Formula & Space group & Theory & Conventional cell volume (Z = 1) [Å³] \\
\hline
Hf$_4$BNO$_2$ & No. 10 & DFT-PBEsol & 95.90 \\